With a hydrogen-like model (on r²SCAN+rVV10's band mass), we obtain for a substitutional Al impurity at the Ge site in monoclinic GeP (remark: a hydrogen-like estimate) a defect's acceptor level, above the valence-band top of 0.04 eV and a defect's deepest level, from the nearer band edge of 0.04 eV.
With DFT (r2SCAN), we obtain for Ni9Ge4B2 [I-42m] a quadrupole coupling size (B) of 0.750 MHz and a highest NQR line (B) of 0.376 MHz.
Calculations on C2/m TaAs2(20-1) on Cmcm KCuO2(010) with r²SCAN+rVV10 (remark: this method failed a lab check: work of separation) yield a work of separation of 0.29 J/m².
Calculations on PtIrYSi2 [P4/nmm] with DFT (r2SCAN) yield a bulk modulus of 184 GPa.